Calculated properties

| compound | symmetry | method | result |
|---|---|---|---|
| In2Ga3P2As3 | Cm | PBEsol | unit-cell volume 472.7 Å³; number of formula units Z 2 |
| Cs4MgGa2As4 | I222 | HSE06+D3 | unit-cell volume 655.6 Å³; number of atoms in the cell 22 |
| CsO3Ru | Pbcm | r²SCAN | unit-cell volume 405.8 Å³; number of atoms in the cell 20 |
| AlAs4Ga4P | R3m | MACE-MPA-0 (machine-learned potential) | unit-cell volume (hexagonal axes, 30 atoms) 689.5 Å³ |
| AuBaNaTe2 | P2/c | PBEsol | unit-cell volume (10 atoms) 345.4 Å³; volume per atom 34.54 Å³ |
| Li3PaTe6Y2 | C2/m | r2SCAN+rVV10 | unit-cell volume 685.4 Å³; number of formula units Z 2; volume per atom 28.56 Å³ |
| Ga3In2N5 | I-4m2 | r²SCAN | unit-cell volume 258.9 Å³; number of formula units Z 2 |
| Mg3Al2Si3N8 | Pm | LDA | unit-cell volume 166.3 Å³; number of formula units Z 1 |
| PSbZr2 | P63/mmc | HSE06 | unit-cell volume 167.5 Å³; number of formula units Z 2; volume per atom 20.93 Å³ |
| Bi2CaHfO6 | R3 | BEEF-vdW | unit-cell volume (hexagonal axes) 464.0 Å³; number of atoms in the cell 30; volume per atom 15.47 Å³ |
| BaF6Te | P21/m | r²SCAN | unit-cell volume (Z = 2) 248.5 Å³ |
| K3GaTe3 | P21/c | r2SCAN+rVV10 | unit-cell volume (28 atoms) 1030 Å³ |
| As4Cd2GeSn | I-4 | HSE06 | unit-cell volume (16 atoms) 429.0 Å³; volume per atom 26.81 Å³ |
| CuNi2Sb | Fm-3m | MACE-MPA-0 (machine-learned potential) | unit-cell volume (Z = 4) 213.6 Å³ |
| BaHf4O12PbSr2 | I4/mmm | r²SCAN | unit-cell volume (Z = 2) 560.8 Å³ |
| 3C-CSi | - | PBEsol | unit-cell volume (Z = 4) 82.81 Å³ |
| Ge2HfTi | R-3m | r²SCAN | unit-cell volume (hexagonal axes) 223.1 Å³; number of formula units Z 3 |
| CuO2Sn | Pm | PBE | unit-cell volume (Z = 3) 164.1 Å³ |
| L12 AuCu3 | Pm-3m | LDA+SOC | unit-cell volume (Z = 1) 49.30 Å³ |
| TaMoAsP | Imm2 | r²SCAN | unit-cell volume 127.1 Å³; number of formula units Z 2 |
| As2CoO6 | P-31m | r²SCAN | unit-cell volume (9 atoms) 88.83 Å³ |
| Pt3Ti | Pmmn | PBEsol | unit-cell volume (8 atoms) 118.7 Å³ |
| CaRuY2 | P4/mmm | optB88-vdW | unit-cell volume (Z = 1) 111.5 Å³ |
| PmPo | Fm-3m | PBEsol | unit-cell volume (8 atoms) 259.2 Å³ |